Computed values

compound	functional	remark	work function of the parted electrode [eV]	unrelaxed work of separation [J/m²]
largely disordered AgOs/a-ZrO2 interface, interfacial oxygen 2 nm⁻²	DFT (r2SCAN)	a learned potential made the glass	5.147	2.046
crystalline WZrC2/a-Al2O3 interface, interfacial oxygen 2 nm⁻²	DFT (r2SCAN)	a learned potential made the glass	4.990	2.784
crystalline HfTi/a-ZrO2 interface, interfacial oxygen 7 nm⁻²	DFT (r2SCAN)	a learned potential made the glass	3.703	3.772
Sb3Al/a-Al2O3 interface	DFT (r2SCAN)	a learned potential made the glass	4.35	0.977
largely disordered ReTl/a-ZrO2 interface, interfacial oxygen 2 nm⁻²	DFT (r2SCAN)	a learned potential made the glass	4.133	1.289
crystalline HfNb/a-Al2O3 interface	DFT (r2SCAN)	a learned potential made the glass	3.580	3.310
Ag3Hf/a-HfSiO4 interface	DFT (r2SCAN)	a learned potential made the glass	3.865	0.757
Ir3Al/a-HfO2 interface	DFT (r2SCAN)	a learned potential made the glass	4.565	2.614